Computed values

Ba2Br2Te in P-3m1, No. 164 by Boltzmann equation in r²SCAN+rVV10 -> off-diagonal share of the phonon thermal conductivity at 300 K (r2SCAN including dispersion interactions) 4.97 %, ratio of largest to smallest principal lattice thermal conductivity at 300 K from the phonon Boltzmann equation at the r²SCAN level 1.15, minimum over directions of the lattice thermal conductivity κ_l at 300 K from r2SCAN Boltzmann transport 1.62 W/m·K, mean relative phonon linewidth at 300 K (dispersion-corrected r2SCAN) 2.3 %, BTE-calculated mean phonon thermal conductivity κ_ph at 300 K using the r²SCAN functional 1.70 W/m·K